DFT results

CsPtNiF₆ (space group Imma) by PBE+U -> unit cell volume 620.6 Å³, number of formula units Z 4, volume per atom 17.24 Å³
MgCd3Ge2O8 (space group R-3m) by GGA-PBEsol -> unit cell volume (hexagonal axes, 42 atoms) 500.9 Å³
Fe₂PtAu₃Ir₂ (space group Pmmm) by MACE-MPA-0 (machine-learned potential) -> unit cell volume 123.2 Å³, number of formula units Z 1
Sc7Zr3Si6 (space group Amm2) by r²SCAN -> unit cell volume (32 atoms) 619.2 Å³, volume per atom 19.35 Å³